Calculated properties

LaAu2Sn2 [P4/nmm] by rev-vdW-DF2 (remark: doubtful) => near-Fermi-level density of states (DOS, window half-width ≈ 0.4 eV) 0.389 states/eV per atom
LaYAu4 [P4/mmm] by r²SCAN => absorption cross section per unit volume of a small sphere in water from 400 to 700 nm 19 μm²/μm³, absorption cross section per unit volume of a small sphere in water from 700 to 1350 nm 6.9 μm²/μm³
Si4Ge3Sn [Cm], ε_biax = -2% in the (001) plane by HSE06 => average volume per atom 22.8 Å³/atom
Y4PtZn [F-43m] by r²SCAN => reflectivity for light of wavelength 450 nm 62 %, reflectivity for light of wavelength 550 nm 58 %, reflectivity for light of wavelength 633 nm 54 %, reflectivity for light of wavelength 650 nm 54 %